Compound, Symmetry, Theory, Theoretical band gap in mBJ [eV]
BaNa2O2, P-3m1, mBJ, 5.07